First-principles data

r2SCANh gives monoclinic YZr5N4 [C2/m] a cell volume V (20 atoms) of 301.4 Å³ and a volume per atom of 15.07 Å³.
r2SCAN meta-GGA predicts that orthorhombic Mn2Ni3Rh3 [Pmmm] has a cell volume V of 100.6 Å³ and a number of atoms in the cell of 8.
r2SCAN meta-GGA predicts that Mg4NbPN6 [Cm] has a cell volume V of 289.1 Å³ and a number of formula units Z of 2.
r2SCAN meta-GGA predicts that NaCl-type UN has a cell volume V of 117.8 Å³, a number of formula units Z of 4 and a volume per atom of 14.73 Å³.
rSCAN gives tetragonal Rh5Ru [P4/mmm] a cell volume V (6 atoms) of 82.18 Å³ and a volume per atom of 13.70 Å³.
PET-OMAD-S (machine-learned potential) gives monoclinic In2BiSbSe4 [P2/m] a cell volume V (8 atoms) of 214.5 Å³.
BEEF-vdW predicts that monoclinic CdAu2F8 [C2/m] has a cell volume V (22 atoms) of 372.8 Å³.
PET-OMat-S (machine-learned potential) gives tetragonal CaCu2O4 [I4_1/a] a cell volume V (Z = 4) of 317.2 Å³ and a volume per atom of 11.33 Å³.
r2SCAN meta-GGA gives orthorhombic Ag8SiS6 [Pna2_1] (remark: it relaxed far from the starting structure) a cell volume V (Z = 4) of 1190 Å³.
PET-OMat-S (machine-learned potential) predicts that monoclinic HfRuN [Pm] has a cell volume V (Z = 4) of 160.4 Å³.
r2SCAN meta-GGA gives monoclinic LiCu3Ge [P2_1/m] a cell volume V (10 atoms) of 122.4 Å³.
MACE-MPA-0 (machine-learned potential) predicts that wolframite InNbO4 has a cell volume V of 151.7 Å³ and a number of formula units Z of 2.